First-principles data

[r2SCAN+rVV10] orthorhombic Ta2FeIrGeSb in Pmn21, #31: magnetic moment per atom = 0.0 μB/atom
[r2SCAN+rVV10] triclinic Cr2Mo2Te5 in P-1, #2 (remark: the magnetic order is undecided): magnetic moment per atom = 0.7 μB/atom
[r2SCAN] rhombohedral CaRu3O12 in R3c, #161: magnetic moment per atom = 0.1 μB/atom
[r2SCAN] cubic Ra2YbBiO6 in Fm-3m, #225: magnetic moment per atom = 0.0 μB/atom
[PBEsol] ScTi2Sn in Cmcm: magnetic moment per atom = 0.0 μB/atom
[r2SCAN+rVV10] orthorhombic NiAuSn2Bi4 in Pmn21, #31: magnetic moment per atom = 0.0 μB/atom
[r2SCAN+rVV10] monoclinic Cs2U2SnTe6 in C2/m, #12: magnetic moment per atom = 0.4 μB/atom
[r2SCAN] monoclinic Hf2Nb2C3 in C2/m, #12: magnetic moment per atom = 0.0 μB/atom